Crystal & Space group & System & Method & Remark & Result \\
\hline
TaTlOBr$_{2}$Cl$_{2}$ & C2 & - & r2SCAN+rVV10 & - & Br quadrupolar coupling magnitude 137 MHz; highest Br NQR frequency 71.5 MHz; EFG V$_{zz}$ (Cl) 7.50 ×10²¹ V/m²; η$_{Q}$(Cl) 0.63; Cl quadrupolar coupling magnitude 14.8 MHz; highest Cl NQR frequency 7.89 MHz \\
Co$_{3}$WP$_{6}$O$_{24}$ & P1 & - & r2SCAN+U & - & transport spin polarization -100 % \\
Sr$_{2}$BN$_{2}$F & Pnma & - & r²SCAN & - & K$_{0}$ 73 GPa \\
Ir(001)/Hf-terminated SrHfO$_{3}$(010) (orthorhombic perovskite structure) interface & - & - & r2SCAN+rVV10 & - & metal–substrate distance 2.06 angstrom \\
AuAl8 & I4/mmm & - & HSE06 & - & DOS within ~0.2 eV of E$_{F}$ 0.273 states/eV per atom \\
Y2Cu2O5 & Pmmn & - & r2SCAN+U & - & energy gain ΔE of the spin-spiral (SS) state vs. the lowest collinear state 0.0 meV per magnetic atom; twist rate of the spin spiral 0 ° per nm; angular deviation δθ from collinearity for the nearest twisted spin pair in the magnetic spiral 0.00 °; fractional lowering of the spin-twist energy by competing exchange 35 % \\
AuPTe & Cm & +2.4% strain along the [010] axis, no transverse cell relaxation & PBEsol & - & calculated E$_{g}$ 0.00 eV \\
clinopyroxene InNaGe$_{2}$O$_{6}$ & - & - & HSE06 & - & formation enthalpy -1.78 eV atom⁻¹ \\
PaPb$_{2}$AgS$_{5}$ & Cmc2$_{1}$ & - & r2SCAN shifted to the HSE06 gap + SOC & - & n$_{∞}$ 2.87; high-frequency relative permittivity 8.25; index of refraction at 589 nm 3.30; long-wavelength birefringence 0.243; birefringence at a wavelength of 589 nm 0.352; photon energy hν at the 1 per micron onset of direct absorption 2.15 eV \\
zinc carbodiimide & I-42d & S dopant on a N site & r2SCAN with HSE06 band edges & further charges may be stable & zero-phonon transition energy for hole capture by the q = -1 defect 2.69 eV \\
SrO(100) on Bi$_{12}$GeO$_{20}$(100) & - & - & r2SCAN+rVV10 & - & work of separation W$_{sep}$ 0.832 J m⁻²; shortest interatomic distance across the interface 2.21 angstrom; interface dipole Δ -1.70 eV \\
VBaN$_{3}$ & P2$_{1}$/m & - & r²SCAN & - & density of states at the Fermi level 0.044 per eV per atom \\
Au$_{2}$SrF$_{8}$ & I422 & electron transport & r2SCAN + SOC & - & highest power factor normalised by the relaxation time at room temperature 12 ×10¹⁰ W/(m K² s); highest power factor normalised by the relaxation time at 600 K 15 ×10¹⁰ W/(m K² s); highest power factor normalised by the relaxation time at 900 K 14 ×10¹⁰ W/(m K² s) \\
GaPt$_{2}$Ba & Pmmn & - & r²SCAN & - & width of the hyperbolic frequency range 0.24 eV; absorptive part ε$_{2}$ of the interband dielectric function averaged from 800 to 2500 nm 20 \\
VGaO$_{2}$ & C2/m & - & r2SCAN+U & - & K$_{0}$ 136 GPa \\
Mg$_{2}$CuLaS$_{4}$ & Cmcm & - & r²SCAN & - & K$_{0}$ 80 GPa \\